Calculated properties

r²SCAN+rVV10 run on Fm-3m TiN(100) on Fm-3m Au(100), fit 3 finished: work of separation = 1.70 J/m^2, shortest interatomic distance across the interface = 2.64 Å, work function of TiN minus that of Au = -2.36 eV
r²SCAN+rVV10 run on orthorhombic K2PtS2(013) on top of rhombohedral Ca2PI(0001) finished: work of separation = 0.23 J/m^2, shortest interatomic distance across the interface = 3.32 Å, potential step due to the interface dipole = -0.26 eV